Calculated properties

tetragonal NbCo₂Rh [P4/mmm]
functional: r²SCAN
mean ε2 over 800–2500 nm (interband only, no Drude term): 24

hexagonal MnFe₃ [P6₃/mmc]
functional: r²SCAN
atomic volume: 12.1 A^3/atom

cubic Nb₃W [Pm3̄n]
functional: r2SCAN+SOC
atomic volume: 17.8 A^3/atom

BaYbCo4O7 [Cc]
functional: r2SCAN+U+rVV10
net spin moment: 0.15 μB/atom

triclinic Cu₂Mn₃Cr(PO₄)₆ [P1]
functional: r2SCAN+U
net spin moment: 0.03 μB/atom

tetragonal Cu₃Ag [P4/mmm]
functional: r²SCAN
Re ε_r at 633 nm wavelength: -11
imaginary permittivity ε″ at 633 nm: 6.1

cubic MoRu [Pm3̄m], on the lattice of VRu
functional: optB86b-vdW+SOC
computed band gap: 0.00 eV
measured: unstrained Mo0.5Ru0.5 (alloy): band gap = 0 eV (a metal, no gap)

LiMg4RhF12 [P21]
functional: r²SCAN
rigidity modulus: 39 GPa
Young's modulus E: 99 GPa

tetragonal Ni₂PtAl [I4̄m2]
functional: r²SCAN
density of states at the Fermi energy including spin-orbit interaction: 1.09 per eV per atom
E_coh (SOC): 5.01 eV atom⁻¹

ZrO₂-doped Al₂O₃ glass (14.8 mol% ZrO₂)
functional: r2SCAN+rVV10
remark: a learned potential made the glass; this method failed its lab check; its conductivities tend to be low
κ_AF at 600 K: 1.81 W/mK

orthorhombic Mg₂Pt₃Cu [Cmmm]
functional: r²SCAN
Mg–Pt nearest-neighbor distance: 2.67 angstrom
Pt–Cu nearest-neighbor distance: 2.70 angstrom

cubic Ti₄ON₃ [Pm3̄m], O 1s core level, reference: IrO2, in space group 136
functional: r²SCAN
Fermi-level-referenced binding energy (BE): 532.37 eV
ΔBE: 2.37 eV
core-level shift excluding final-state screening: 1.80 eV
screening contribution to the core-level shift: 0.56 eV

monoclinic Ag₃ReBr₂F₆ [C2/m]
functional: r²SCAN
atomic volume: 18.8 A^3/atom

Immm V3B4(001) on P-4m2 InGaAs2(001) [zincblende (100)]
functional: r2SCAN+rVV10
remark: this method failed a lab check: work of separation
work of separation: 2.54 J m⁻²

orthorhombic GaTi₂VO₈ [Pmma], (1 0 0) slab
functional: HSE06, as a correction to r2SCAN+rVV10
surface ionization energy (HSE06): 8.40 eV
surface electron affinity (EA) from the HSE06 hybrid functional: 5.54 eV

orthorhombic La₃Zn₃Ge₂ [Cmcm]
functional: r²SCAN
atomic volume: 24.7 A^3/atom